* Au2Er5Sb (I4/mcm), 121Sb Mössbauer spectrum: r2SCAN isomer shift at Sb nuclei (InSb standard) 1.74 mm/s, Sb Mössbauer quadrupole coupling constant e²qQ 2.48 mm/s, EFG tensor eigenvalue V_zz for Sb -5.65 ×10²¹ V/m², electric field gradient asymmetry η at the antimony nucleus 0.00
* Ag2CuSbTe4 (I-42m), 121Sb Mössbauer spectrum: r2SCAN+rVV10 isomer shift at Sb nuclei (InSb standard) -2.44 mm/s, Sb Mössbauer quadrupole coupling constant e²qQ 0.11 mm/s, EFG tensor eigenvalue V_zz for Sb -0.24 ×10²¹ V/m², electric field gradient asymmetry η at the antimony nucleus 0.00